Simulation summary

monoclinic Gd$_{3}$BiO$_{3}$ (100) covered by orthorhombic Ag$_{2}$SO$_{4}$ (011) by r2SCAN+rVV10 with HSE06 band edges (remark: 4f levels left out) -> barrier height for holes going from the film to the substrate -2.93 eV, barrier height for electrons going from the substrate to the film -0.39 eV
tetragonal Sn (100)/hexagonal Be (0001), coincidence cell 2 by r2SCAN+rVV10 -> work per unit area to separate the interface into two free surfaces 1.27 J m⁻², shortest nearest-neighbor distance across the interface 2.58 Å, Φ(film) − Φ(substrate) -1.37 eV
SrCaMgSbP [Cmc21] by r2SCAN and r2SCAN+rVV10 (remark: signs depend on the cell's orientation) -> ionic Pockels coefficient r33 2.11 pm/V, ionic Pockels coefficient r42 -0.30 pm/V, ionic Pockels coefficient r51 0.15 pm/V, ionic Pockels coefficient r13 -0.09 pm/V, ionic Pockels coefficient r23 0.58 pm/V
CuCo$_{3}$O$_{4}$ [P2$_{1}$/m] by r2SCAN+U -> total magnetic moment per atom 0.0 μ_B/atom